First-principles data

crystal & symmetry & theory & minimum wavelength for anomalous GVD in a waveguide [nm] \\
\hline
SrThTa$_2$O$_8$ (strontium thorium tantalum oxide) & No. 5 & MPB, on r²SCAN with the gap of HSE06 & 568 \\